| crystal | symmetry | method | lowest Γ-point optical phonon frequency from a machine-learned potential (negative if imaginary) [cm⁻¹] | highest Γ-point phonon frequency without LO-TO splitting (machine-learning potential) [cm⁻¹] | phonon ω_min over cell-doubling q (ML potential, < 0 if imaginary) [cm⁻¹] | most negative phonon frequency (MLIP, 0 if no imaginary modes) [cm⁻¹] | phonon ω_max (MLIP) [cm⁻¹] |
|---|---|---|---|---|---|---|---|
| Cs2Te4O9 | I-42d | a learned potential, harmonic, on a structure that the potential relaxed and DFT didn't | 20 | 812 | -12 | -12 | 814 |